Al4 Ga3 Sr1 in P4/mmm by HSE12 -> lowest optical phonon at the zone centre (negative if imaginary) 58.54 cm⁻¹
NiRuF6 in P312, -3% uniaxial strain along [1-100], other dimensions held by AM05 -> calculated band gap 0.00 eV
K1 Na1 Nd1 O5 Ta1 in P4/nmm by r2SCAN shifted to the HSE06 gap (remark: 4f levels left out) -> onset of direct absorption at 1 per μm 5.95 eV, calculated onset above band gap 0.97 eV, onset of direct absorption at 10 per μm 6.51 eV, direct absorption at 589 nm 0.00 per μm, efficiency of an ideal solar cell 0.5 μm thick by direct absorption 0.0 %
MgCd3O4 in Pmmm, O vacancy, site 1e at 0 0.5 0, in the growth that favours it most by r2SCAN with HSE06 band edges (remark: further charges may be stable) -> formation energy with Fermi level at valence band top (charge +2) -2.34 eV, formation energy with Fermi level at valence band top (charge +1) -1.06 eV, formation energy with Fermi level at valence band top (charge 0) 0.22 eV
F3 In1 Mg1 in Pm-3m by r2SCAN shifted to the HSE06 gap -> onset of direct absorption at 10 per μm 4.14 eV, direct absorption at 589 nm 0.00 per μm, efficiency of an ideal solar cell 0.5 μm thick by direct absorption 0.0 %
Hg3 Mg2 Se7 Zn2 in P1 by DFT-r2SCAN -> volume 26.5 Å³ per atom
Te1 Zr2 in Pnma, Zr 3d XPS peak, reference: zirconium, in space group 194 by DFT-r2SCAN -> binding energy from the Fermi level 179.11 eV, binding energy shift 0.31 eV, initial state part of the shift 0.38 eV, screening part of the shift -0.07 eV
C2 Li4 Lu1 O4 Sc3 in R-3m by DFT-r2SCAN -> electronic permittivity 8.15, lowest optical vibration at Γ 119 cm⁻¹, highest vibration at Γ, with the longitudinal shift 709 cm⁻¹, lowest polar vibration 147 cm⁻¹, static birefringence 3.66
Pm-3m HoMg(110) on F-43m AlSb(110) by r2SCAN+rVV10 (remark: this method failed a lab check: work of separation) -> work of separation 1.72 J/m²
Ba2 Co1 In1 O5 in P2$_{1}$ by DFT-HSE06 -> sizes of the largest moments within atomic spheres (Co) 2.78 μB, sizes of the largest moments within atomic spheres (O) 0.33 μB
Al1 Hf4 Pd1 in I422 by DFT-r2SCAN -> unscreened plasma energy of free electrons 2.61 eV, least unscreened plasma energy over polarisations 2.06 eV, lowest plasmon 7.20 eV, plasmonic quality −ε1/ε2 at 633 nm 0.49, sunlight absorbed by an opaque piece 37 %, daylight through a 10 nm film 29 %
ErPdTl in P-62m, (11-21) surface, ending in Pd over Tl and, on the other side, ending in 2 Pd over 2 Er by DFT-r2SCAN -> mean surface energy 1.05 J/m², mean tensile surface stress averaged over directions 1.3 N/m
Cs1 Mo1 N3 O11 (1 0 -1) surface in C2, 2 O termination above O (out of ON), ON, N (out of ON) and O by DFT-r2SCAN -> outer atoms move out from slab middle (O) -0.01 Å
sodium tetraselenophosphate (Na$_{3}$PSe$_{4}$) in Pmn2$_{1}$, on the lattice of Ag3PSe4 by DFT-HSE06 -> calculated smallest direct gap 2.273 eV
Co1 Te5 Ti2 in P-1 by r2SCAN+rVV10 -> volume 24.7 Å³ per atom
cadmium telluromolybdate (CdMoTeO$_{6}$) in P-42$_{1}$m by r2SCAN+D4 -> static dielectric constant 24.2